{"formula": "SmBi2O4Cl", "sg": "P4/mmm", "xc": "r²SCAN", "Pugh's ductility index (B/G)": 2.01, "P-wave velocity V_P [km/s]": 3.93, "transverse elastic wave velocity v_t [km/s]": 2.15, "average elastic wave velocity v_m [km/s]": 2.40, "Debye temperature θ_D [K]": 277, "glass limit of κ_lat [W/(m K)]": 0.69}
{"formula": "copper iron selenide Cu4FeSe4", "sg": "I-42m", "xc": "r²SCAN", "remark": "metallic, and in good metals electrons carry most of the heat", "Pugh's ductility index (B/G)": 2.67, "P-wave velocity V_P [km/s]": 4.19, "transverse elastic wave velocity v_t [km/s]": 2.09, "average elastic wave velocity v_m [km/s]": 2.35, "Debye temperature θ_D [K]": 261, "glass limit of κ_lat [W/(m K)]": 0.65}